DFT results

## CrRuIr6 (P4/mmm, #123)
r2SCAN results
B_0: 336 GPa

## Bi3Te2Se (P-3m1, #164)
r2SCAN+rVV10 results
small-sphere absorption in water over the 400–700 nm range: 6.1 μm²/μm³
small-sphere absorption in water over the 700–1350 nm range: 1.8 μm²/μm³

## MgGeS3 (C2/m)
r2SCAN+rVV10 results
number of 4s electrons per germanium atom in filled states: 1.2
Ge 4s-band center vs. VBM (occupied states): -9.91 eV
number of 4p electrons per germanium atom in filled states: 2.2
number of 3p electrons per sulfur atom in filled states: 4.8
S 3p-band center vs. VBM (occupied states): -2.14 eV

## BaGa3Ge (I4mm, #107)
r2SCAN results
Ba 5d contribution to N(E_F) in states per eV per Ba atom: 0.16
Ga 4s contribution to N(E_F) in states per eV per Ga atom: 0.054
Ga 4p contribution to N(E_F) in states per eV per Ga atom: 0.16
Ge 4s contribution to N(E_F) in states per eV per Ge atom: 0.022
Ge 4p contribution to N(E_F) in states per eV per Ge atom: 0.12

## BaCa2P2 (P-3m1), (10-11) surface, 3.6 Å film
r2SCAN results
surface EA: 1.61 eV

## BaTi(AsO4)2 (C2/m), holes
HSE06 + SOC results
Seebeck coefficient α for a doping density of 1e+18/cm³ at 600 K: 770 μV K⁻¹
Seebeck coefficient α for a doping density of 1e+19/cm³ at 600 K: 572 μV K⁻¹
Seebeck coefficient α for a doping density of 1e+20/cm³ at 600 K: 374 μV K⁻¹
Seebeck coefficient α for a doping density of 1e+21/cm³ at 600 K: 177 μV K⁻¹

## Ni8P2S (C2/m, #12)
r2SCAN results
Ni 3d contribution to N(E_F) in states per eV per Ni atom: 0.56
P 3p contribution to N(E_F) in states per eV per P atom: 0.25
S 3p contribution to N(E_F) in states per eV per S atom: 0.49

## In2S5 (Cc, #9), T/K = 300
r2SCAN+rVV10 results
median mean free path of heat-carrying phonons: 6.8 nm
median v_g (heat carriers): 1.6 km s⁻¹
median relaxation time of heat-carrying phonons: 4.5 ps